r2SCAN gives Cu$_{3}$AgZn$_{2}$ (C2/m) an Ag-site V$_{zz}$ of -3.38 ×10²¹ V/m² and an EFG asymmetry parameter η at the Ag site of 0.93. r2SCAN predicts that MgAgAuZn₂ (Cmcm, no. 63) has a D$_{calc}$ of 8.76 g/cc. dielectric-dependent PBE0 predicts that the Nb$_{0.9}$Mg$_{0.1}$O$_{1.43}$N$_{0.61}$/GaN insulator-semiconductor interface (remark: a learned potential made the glass) has a calculated insulator band gap of 3.285 eV. the RPA on the spins' coupling (on r2SCAN+U's orbitals) gives MgCoAs$_{2}$O$_{7}$ (P2$_{1}$/c) (remark: too small to rank the orders) a RPA energy gain of ferromagnetic over antiparallel alignment of -1 meV per magnetic atom. r2SCAN+rVV10 gives C4H13N3NiO6V2 (P-1) an elastic tensor component C$_{44}$ of 6.5 GPa, an elastic tensor component C$_{55}$ of 12.8 GPa, an elastic tensor component C$_{66}$ of 12.0 GPa, an elastic tensor component C$_{14}$ of -0.8 GPa, an elastic tensor component C$_{15}$ of 4.1 GPa and an elastic tensor component C$_{16}$ of 1.4 GPa. r2SCAN+rVV10 shifted to the HSE06 gap predicts that Ge$_{3}$(BF$_{4}$)F$_{5}$ (P2$_{1}$/c) has a refractive index n$_{b}$ at 589 nm of 1.63, a refractive index n at 20° from [100] (λ = 589 nm) of 1.66 and an index of refraction at 589 nm for light polarized 12° from the c-axis of 1.67. r2SCAN + SOC predicts that electrons as charge carriers in Ag$_{2}$ZnSnS$_{4}$ (I-4) has an absolute Seebeck coefficient S(T = 300 K) at doping level N = 1e+18 cm⁻³ of -262 μV K⁻¹, an absolute Seebeck coefficient S(T = 300 K) at doping level N = 1e+19 cm⁻³ of -101 μV K⁻¹ and an absolute Seebeck coefficient S(T = 300 K) at doping level N = 1e+20 cm⁻³ of -29 μV K⁻¹. r2SCAN gives Mg4In2N (I41/amd) an unscreened Drude plasma energy of 3.75 eV, a minimum Drude plasma frequency over polarization directions of 1.61 eV, an energy of the lowest-lying plasmon of 12.32 eV, a solar absorptance at zero transmittance of 43 %, a luminous transmittance T$_{lum}$ for a 10 nm thin film of 14 % and a bandwidth of hyperbolic dispersion of 0.31 eV. HSE06 gives C$_{11}$H$_{15}$N$_{5}$O$_{3}$ (P-1) a calculated lowest direct bandgap of 3.89 eV and a calculated fundamental gap including spin–orbit effects of 3.89 eV. HSE06 predicts that Ba$_{6}$SnO$_{8}$ (Fm-3m) (biaxial ε$_{∥}$ = +3%, (001) plane) has a calculated smallest direct gap of 2.736 eV and a half-trace of the in-plane stress tensor (compression negative) of 3.635 GPa. r2SCAN gives Y$_{2}$InSi$_{2}$ (P4/mbm) an elastic tensor component C$_{11}$ of 118 GPa, an elastic tensor component C$_{12}$ of 50.1 GPa, an elastic tensor component C$_{13}$ of 55.8 GPa, an elastic tensor component C$_{33}$ of 150 GPa, an elastic tensor component C$_{44}$ of 71.1 GPa and an elastic tensor component C$_{66}$ of 53.1 GPa. r2SCAN predicts that Ti3Sb (I4/mcm) (remark: the magnetic order is undecided) has a maximum on-site magnetic moment of 0.28 μB, a saturation magnetic polarisation J$_{s}$ of 0.00 T, a Fermi-level spin polarization magnitude of 0.00 % and an energy by which FM order is favored over the best competing order of -1 meV per magnetic atom. HSE06 + SOC predicts that InSb/Hg0.125Cd0.25Mg0.625Te on InSb(110) has a valence band discontinuity ΔE$_{v}$ (positive if higher in InSb) of 1.090 eV, a calculated E$_{g}$(InSb) of 0.077 eV and a calculated E$_{g}$(Hg$_{0.125}$Cd$_{0.25}$Mg$_{0.625}$Te) of 1.977 eV. r2SCAN gives BeSn$_{4}$SSe$_{4}$ (R3m) (using the BeZn$_{4}$SSe$_{4}$ cell parameters) a softest optical mode frequency at q = 0 (negative if unstable) of -76.21 1/cm. r2SCAN with HSE06 band edges gives Ga$_{\mathrm{S}}$ in Y$_{3}$GaS$_{6}$ (Cmc2$_{1}$) (4a site (0, 0.46, 0.77), most favorable growth conditions for the defect) (remark: further charges may be stable) a formation energy in the +3 charge state with the Fermi level at the valence band maximum of -0.92 eV, a formation energy in the +2 charge state with the Fermi level at the valence band maximum of 0.46 eV, a formation energy in the +1 charge state with the Fermi level at the valence band maximum of 2.00 eV, a formation energy in the 0 charge state with the Fermi level at the valence band maximum of 4.05 eV, a formation energy in the -1 charge state with the Fermi level at the valence band maximum of 6.23 eV and a formation energy in the -2 charge state with the Fermi level at the valence band maximum of 8.96 eV. HSE06 predicts that MgRuIn (Amm2) has a calculated E$_{g}$ of 0.00 eV. r2SCAN+rVV10 gives C$_{14}$H$_{8}$S$_{4}$ (Cc) a Pugh's ratio B/G of 1.96, a longitudinal wave velocity of 3.45 km/s, a v$_{t}$ of 1.90 km/s, an average sound speed v$_{avg}$ of 2.12 km/s, a Debye temperature T$_{D}$ of 277 K and a minimum lattice contribution to the thermal conductivity of 0.78 W/(m K). r2SCAN with HSE06 band edges gives Sn$_{\mathrm{Sr}}$ in tetragonal perovskite SrSnO$_{3}$ (remark: further charges may be stable) an ε(2+/0) − E$_{v}$ of 2.22 eV and an E$_{c}$ − ε(2+/0) of 1.26 eV. HSE06 predicts that MoZn$_{2}$ (R-3m) has a softest optical mode frequency at q = 0 (negative if unstable) of 91.43 1/cm. r2SCAN with HSE06's shift predicts that melt-quenched amorphous (ZrO$_{2}$)$_{0.656}$(TiO$_{2}$)$_{0.286}$(Y$_{2}$O$_{3}$)$_{0.058}$ (remark: a learned potential made the glass) has a calculated Tauc gap of 4.383 eV and a n (λ = 633 nm) of 2.224. AM05 gives Co2NiGe2 (R3m) (at 8 GPa) a V/N of 11.2 Å³/atom. r2SCAN gives La$_{2}$IrGa$_{2}$ (C2/m) a La 5d PDOS at E$_{F}$ (states/eV/La atom) of 0.76, a La 4f PDOS at E$_{F}$ (states/eV/La atom) of 0.10, an Ir 5d PDOS at E$_{F}$ (states/eV/Ir atom) of 0.41, a Ga 4s PDOS at E$_{F}$ (states/eV/Ga atom) of 0.041 and a Ga 4p PDOS at E$_{F}$ (states/eV/Ga atom) of 0.61. r2SCAN+U predicts that Cs$_{3}$ThU$_{2}$O$_{9}$ (P3m1) has a formation energy per atom of -3.12 eV atom⁻¹. r2SCAN gives VB$_{2}$O$_{4}$ (C2/c) a D$_{calc}$ of 4.08 g/cc, an energy relative to competing phases of 18 meV per atom and an E$_{coh}$ of 6.56 eV atom⁻¹.